{"formula": "CTa3Ti", "sg": "No. 11", "xc": "r2SCAN", "magnetic moment [μB per formula unit]": 0.00}
{"formula": "PbMgF6", "sg": "R-3", "xc": "r2SCAN", "magnetic moment [μB per formula unit]": 0.00}